DFT results

[r2SCAN meta-GGA] Bi3SbO2S4 (Cm), at 3 GPa: maximum distance from O to its first-shell neighbors = 2.217 Å, volume change = -9.673 %